{"formula": "monoclinic Mn3Ga2O8", "sg": "#12", "xc": "r2SCAN+U", "unit cell volume (Z = 2) [Å³]": 296.1}
{"formula": "BaAg2", "sg": "P6/mmm", "xc": "GGA-PBEsol", "unit cell volume (3 atoms) [Å³]": 84.80}